C₁₃H₁₁ClO₃S [#2] by r²SCAN+rVV10 → volume of the conventional unit cell (58 atoms) 600.9 Å³, volume per atom 10.36 Å³
ordered RbMgAs₀.₅Sb₀.₅ [#99] by PET-MAD-S 1.6 (machine-learned potential) → volume of the conventional unit cell (6 atoms) 186.8 Å³
LaCuTeSe [P21/c] by r²SCAN+rVV10 → volume of the conventional unit cell (16 atoms) 395.8 Å³
BaAl2Po4 [I422] by PET-MAD-S 1.6 (machine-learned potential) → volume of the conventional unit cell (14 atoms) 542.5 Å³, volume per atom 38.75 Å³